DFT results

Compound, Symmetry, Case, Functional, Result
Sn2Te5, C2/m, temperature: 300, r²SCAN, "r2SCAN BTE 4ph share of heat-carrying phonon scattering at T = 300 K 10.3 %; Λ_50 at 300 K (phonon BTE, r2SCAN) 7.9 nm"
Cu4TiTe4, I-42m, uniaxial strain ∥ [110]: -0.75%, r²SCAN, lowest q = 0 optical phonon frequency ν_opt (minus sign if imaginary) 63.57 cm⁻¹; mean high-frequency relative permittivity 11.90; directionally averaged long-wavelength refractive index 3.450
Ca3AlP3, Cmce, -, r²SCAN, C11 98.8 GPa; C12 42.0 GPa; C13 32.6 GPa; C22 76.9 GPa; C23 49.1 GPa; C33 109 GPa
Rb2AgNbSe4, Fddd, -, r²SCAN, m_h* along the heaviest direction 4.78 m_e; splitting between the top two valence bands at the VBM 0.14 eV; minimum energy spacing between the highest and second-highest valence bands near the band edge 0.00 eV; splitting between the spin-up and spin-down valence band maxima 0.00 eV